Task: estimate the r²SCAN result for Ta4Mo2Ga3C3 (space group C2/c).
Answer: unit cell volume 666.2 Å³ and number of formula units Z 4

Task: estimate the r²SCAN result for CsLuBiF7 (space group #74).
Answer: unit cell volume 700.0 Å³, number of atoms in the cell 40 and volume per atom 17.50 Å³

Task: estimate the SevenNet-l3i5 (machine-learned potential) result for YScAl2N4 (space group Cmmm).
Answer: unit cell volume (16 atoms) 178.6 Å³

Task: estimate the r²SCAN result for LiTlPdF6 (space group #102).
Answer: unit cell volume 241.0 Å³ and number of atoms in the cell 18

Task: estimate the GGA-PBEsol result for TiRuPt2Si5 (space group #156).
Answer: unit cell volume 142.5 Å³, number of formula units Z 1 and volume per atom 15.84 Å³

Q: What does GGA-PBE give for InGaAsP (space group #25)?
A: The unit cell volume is 100.1 Å³ and the number of formula units Z is 1.

Q: What does LDA give for Heusler ScCu2In (space group Fm-3m)?
A: The unit cell volume (Z = 4) is 242.1 Å³.

Q: What does GGA-PBEsol give for CaLaAu2Pb2 (space group #164)?
A: The unit cell volume is 151.0 Å³ and the number of atoms in the cell is 6.

Task: estimate the r²SCAN+rVV10 result for RbGdMnS3 (space group #63).
Answer: unit cell volume 627.4 Å³, number of atoms in the cell 24 and volume per atom 26.14 Å³

Task: estimate the LDA+SOC result for Ti2Cd (space group #139).
Answer: unit cell volume (Z = 2) 101.5 Å³

Task: estimate the GGA-PBEsol result for Ti5C2N3 (space group #166).
Answer: unit cell volume (hexagonal axes) 286.2 Å³, number of formula units Z 3 and volume per atom 9.541 Å³

Q: What does HSE give for stillwellite-type SrBPO5 (space group P3221)?
A: The unit cell volume is 279.8 Å³ and the number of formula units Z is 3.